Simulation summary

[r²SCAN+rVV10] Ta2PtS7 in C2/m: electrons per atom (filled shells, Pt 5d) = 8.4, band centre from the Fermi level (filled shells, Pt 5d) = -4.32 eV, electrons per atom (filled shells, Ta 5d) = 3.6, electrons per atom (filled shells, S 3p) = 4.4, band centre from the Fermi level (filled shells, S 3p) = -3.64 eV
[DFT-r2SCAN] Cu2Zn3Ga in C2/m: electrons per atom (filled shells, Ga 4p) = 3.2, band centre from the Fermi level (filled shells, Ga 4p) = -3.90 eV
[r²SCAN+rVV10] NaLaSn2Se4 in P2/m: electrons per atom (filled shells, La 5d) = 1.8, electrons per atom (filled shells, La 4f) = 0.2, band centre from the valence band top (filled shells, La 4f) = -1.96 eV, electrons per atom (filled shells, Sn 5s) = 1.9, band centre from the valence band top (filled shells, Sn 5s) = -5.69 eV, electrons per atom (filled shells, Sn 5p) = 1.6
[DFT-r2SCAN] caesium diuranate in C2/m: electrons per atom (filled shells, O 2p) = 4.5, band centre from the valence band top (filled shells, O 2p) = -2.43 eV
[DFT-r2SCAN] Ca2NiRh4As3 in P-4m2: electrons per atom (filled shells, Ni 3d) = 8.8, band centre from the Fermi level (filled shells, Ni 3d) = -1.93 eV, electrons per atom (filled shells, Rh 4d) = 8.4, band centre from the Fermi level (filled shells, Rh 4d) = -2.95 eV, electrons per atom (filled shells, As 4s) = 1.6, band centre from the Fermi level (filled shells, As 4s) = -12.18 eV
[r²SCAN+rVV10] Na8Sb2S in C2/m: electrons per atom (filled shells, Sb 5s) = 1.7, band centre from the valence band top (filled shells, Sb 5s) = -7.91 eV, electrons per atom (filled shells, Sb 5p) = 4.8, band centre from the valence band top (filled shells, Sb 5p) = -0.95 eV, electrons per atom (filled shells, S 3p) = 5.3, band centre from the valence band top (filled shells, S 3p) = -2.56 eV
[DFT-r2SCAN] zinc selenite in P2_1/c: electrons per atom (filled shells, Zn 3d) = 9.9, band centre from the valence band top (filled shells, Zn 3d) = -4.26 eV, electrons per atom (filled shells, Se 4p) = 2.1, band centre from the valence band top (filled shells, Se 4p) = -4.87 eV, electrons per atom (filled shells, O 2p) = 5.0, band centre from the valence band top (filled shells, O 2p) = -2.91 eV
[r²SCAN+U] Tl2PbNp3O12 in C2/m: electrons per atom (filled shells, Tl 6s) = 1.8, band centre from the valence band top (filled shells, Tl 6s) = -2.80 eV, electrons per atom (filled shells, Tl 6p) = 0.5, band centre from the valence band top (filled shells, Tl 6p) = -2.87 eV, electrons per atom (filled shells, Pb 6s) = 1.9, band centre from the valence band top (filled shells, Pb 6s) = -5.85 eV
[DFT-r2SCAN] Eu2BiNbO6 in C2/m: electrons per atom (filled shells, Eu 5d) = 0.8, band centre from the valence band top (filled shells, Eu 5d) = -5.54 eV, electrons per atom (filled shells, Eu 4f) = 6.9, band centre from the valence band top (filled shells, Eu 4f) = -0.15 eV, electrons per atom (filled shells, Bi 6s) = 1.7, band centre from the valence band top (filled shells, Bi 6s) = -10.50 eV
[DFT-r2SCAN] RuIr3Cu2B3 in Amm2: electrons per atom (filled shells, B 2p) = 2.4, band centre from the Fermi level (filled shells, B 2p) = -4.95 eV
[DFT-r2SCAN] La2B4O9 in P-1: electrons per atom (filled shells, La 5d) = 1.1, band centre from the valence band top (filled shells, La 5d) = -2.59 eV, electrons per atom (filled shells, La 4f) = 0.2, band centre from the valence band top (filled shells, La 4f) = -1.63 eV, electrons per atom (filled shells, B 2p) = 1.0, band centre from the valence band top (filled shells, B 2p) = -5.14 eV
[r²SCAN+rVV10] C30H24N4O2 in P1: electrons per atom (filled shells, C 2p) = 2.7, band centre from the valence band top (filled shells, C 2p) = -5.14 eV, electrons per atom (filled shells, H 1s) = 0.7, band centre from the valence band top (filled shells, H 1s) = -5.97 eV, electrons per atom (filled shells, O 2p) = 4.6, band centre from the valence band top (filled shells, O 2p) = -4.66 eV
[r²SCAN+U+rVV10] Cs6ZnCoO5 in Cm: electrons per atom (filled shells, O 2p) = 5.3, band centre from the valence band top (filled shells, O 2p) = -1.85 eV
[DFT-r2SCAN] Sc3CSe2 in Immm: electrons per atom (filled shells, Sc 3d) = 1.8, band centre from the Fermi level (filled shells, Sc 3d) = -3.32 eV, electrons per atom (filled shells, C 2p) = 3.5, band centre from the Fermi level (filled shells, C 2p) = -2.44 eV, electrons per atom (filled shells, Se 4p) = 4.7, band centre from the Fermi level (filled shells, Se 4p) = -4.71 eV
[r²SCAN+U+rVV10] Rb4Cu3PuCl12 in Fmmm: electrons per atom (filled shells, Rb 4p) = 6.0, band centre from the Fermi level (filled shells, Rb 4p) = -10.26 eV, electrons per atom (filled shells, Cu 3d) = 9.6, band centre from the Fermi level (filled shells, Cu 3d) = -2.54 eV, electrons per atom (filled shells, Pu 6d) = 2.3, electrons per atom (filled shells, Pu 5f) = 5.1
[DFT-r2SCAN] Pd6Ag5Te in Immm: electrons per atom (filled shells, Pd 4d) = 9.4, band centre from the Fermi level (filled shells, Pd 4d) = -2.54 eV, electrons per atom (filled shells, Ag 4d) = 9.9, band centre from the Fermi level (filled shells, Ag 4d) = -4.37 eV, electrons per atom (filled shells, Te 5s) = 1.7, band centre from the Fermi level (filled shells, Te 5s) = -12.88 eV